{"formula": "Cd3HgS4", "sg": "No. 31", "xc": "DFT-PBEsol", "volume of the conventional unit cell [Å³]": 397.7, "number of atoms in the cell": 16}
{"formula": "Co2Ag", "sg": "No. 164", "xc": "SevenNet-0 (machine-learned potential)", "unit-cell volume [Å³]": 80.19, "number of atoms in the cell": 6}
{"formula": "La2Al3I12Cl3", "sg": "R32", "xc": "DFT-r2SCAN", "cell volume (hexagonal axes) [Å³]": 4003, "number of atoms in the cell": 60, "volume per atom [Å³]": 66.71}
{"formula": "MnCoPtAl", "sg": "No. 129", "xc": "DFT-r2SCAN", "volume of the conventional unit cell [Å³]": 104.5, "number of formula units Z": 2}
{"formula": "Sc3In3Ga2BAl3N12", "sg": "P3", "xc": "DFT-r2SCAN", "unit cell volume (24 atoms) [Å³]": 294.5, "volume per atom [Å³]": 12.27}
{"formula": "SnSiO4", "sg": "P21", "xc": "SevenNet-0 (machine-learned potential)", "volume of the conventional unit cell [Å³]": 188.0, "number of atoms in the cell": 12}
{"formula": "Co3NiS6", "sg": "R-3", "xc": "PET-OMat-S (machine-learned potential)", "conventional cell volume (hexagonal axes, 30 atoms) [Å³]": 445.7, "volume per atom [Å³]": 14.86}
{"formula": "MgFeC2O6", "sg": "R-3", "xc": "MACE-MPA-0 (machine-learned potential)", "volume of the unit cell (hexagonal axes) [Å³]": 296.5, "number of formula units Z": 3, "volume per atom [Å³]": 9.884}
{"formula": "WSi2N4", "sg": "No. 187", "xc": "DFT-r2SCAN", "cell volume V (7 atoms) [Å³]": 78.96, "volume per atom [Å³]": 11.28}
{"formula": "SrCu2Ga3", "sg": "No. 191", "xc": "vdW-DF3-opt1", "cell volume (6 atoms) [Å³]": 103.5, "volume per atom [Å³]": 17.25}
{"formula": "PtCuNi2", "sg": "No. 123", "xc": "DFT-HSE06", "conventional cell volume [Å³]": 51.39, "number of formula units Z": 1}
{"formula": "Cu2ZrRuO6", "sg": "P1", "xc": "DFT-r2SCAN", "volume of the conventional unit cell [Å³]": 880.8, "number of formula units Z": 8, "volume per atom [Å³]": 11.01}
{"formula": "inverse perovskite Sc3AlC", "xc": "DFT-PBEsol", "conventional cell volume [Å³]": 89.39, "number of formula units Z": 1}
{"formula": "Ba2GeSiN4", "sg": "No. 82", "xc": "DFT-PBEsol", "volume of the conventional unit cell [Å³]": 237.5, "number of formula units Z": 2, "volume per atom [Å³]": 14.84}
{"formula": "Mg4Pd5Au", "sg": "No. 123", "xc": "DFT-r2SCAN", "unit cell volume (Z = 1) [Å³]": 158.0}
{"formula": "Pr2O2S", "sg": "No. 164", "xc": "DFT-PBEsol", "volume of the unit cell [Å³]": 87.15, "number of formula units Z": 1}